First-principles data

| compound | space group | system | method | result |
|---|---|---|---|---|
| YGa2AlN4 | I-4, tetragonal | in the ScGa2AlN4 lattice | r2SCAN | mean distance to the nearest neighbour 1.929 Å; mean distance from the Y site to its 4 nearest neighbours 2.178 Å |
| V4ZnC2As | P-6m2, hexagonal | under uniaxial strain of +1.5% in the [11-20] direction, other dimensions fixed | r2SCAN | mean distance to the nearest neighbour 2.177 Å; shortest distance from Zn to its first shell of neighbours 2.753 Å; longest distance from Zn to its first shell of neighbours 3.057 Å |
| FeRhPd2 | P4/mmm | spins 120° spiral | PBEsol | mean distance to the nearest neighbour 2.668 Å |
| Ir4Ni5 | I4/mmm, tetragonal | (1 1 0)-oriented surface, thickness t = 11.0 Å | r2SCAN | mean distance to the nearest neighbour 2.534 Å; distance between the film's outermost nuclei 9.056 Å; shortest distance between two atoms 2.510 Å |